- corundum-type Rh2O3: r2SCAN enthalpy of formation -0.89 eV per atom [experimental value: Rh2O3 (phase not stated): formation enthalpy -383 kJ/mol (298 K)]
- HfNbCS2 (space group P3m1): r2SCAN, from the Fermi surface ⟨ω_p⟩ 3.85 eV
- TlCuHgTeSe (space group Pnma): r2SCAN+rVV10 enthalpy of formation -0.19 eV per atom
- YCoSi2 (space group Cmcm): r2SCAN density 5.33 g/cm³, energy above the lowest-energy combination of other phases 61 meV/atom, cohesive energy E_c 5.24 eV per atom, Fermi-level density of states 0.29 per eV per atom